DFT results

At the r2SCAN with HSE06 band edges level, Pr on Sc's site in MgScGaO4 (Imma) shows a ZPL energy for electron capture by the +1 charge state of 4.02 eV, a relaxation energy E_rel (electron capture, initial charge +1) of 0.83 eV, an average phonon energy for electron capture in charge state +1 of 61 meV, a Huang–Rhys factor (lower bound) for electron capture in the +1 charge state of 13.6, a classical barrier for nonradiative electron capture in the +1 charge state of 3.04 eV and an emission peak energy for radiative electron capture in charge state +1 of 3.18 eV.

According to r2SCAN with HSE06 band edges, Zr on Lu's site in M'-LuTaO4 (P2/c) has a zero-phonon energy for hole capture at a centre of charge 0 of 4.81 eV, a relaxation energy for hole capture in charge state 0 of 0.84 eV, an average phonon energy ⟨ħω⟩ for hole trapping at a defect of charge 0 of 79 meV, a lower bound on the Huang–Rhys factor S for hole capture in charge state 0 of 10.7, a classical energy barrier for hole capture by multiphonon emission at charge 0 of 4.65 eV and a peak photon energy emitted if hole capture by the 0 charge state is radiative of 3.96 eV.